| Formula | Space group | Functional | Result |
|---|---|---|---|
| CaMgRh<sub>2</sub>N<sub>2</sub> | P4/mmm, tetragonal | HSEsol | cell volume V (Z = 1) 84.42 Å³; volume per atom 14.07 Å³ |
| gamma′-Fe4N | Pm-3m | vdW-DF3-opt2 | cell volume V (5 atoms) 52.85 Å³ |
| Sc2ZrO5 | P-1 | LDA | cell volume V (Z = 4) 359.4 Å³ |
| Pm<sub>2</sub>Zr<sub>2</sub>O<sub>7</sub> | P2<sub>1</sub>, monoclinic | r2SCAN | cell volume V (Z = 2) 301.8 Å³; volume per atom 13.72 Å³ |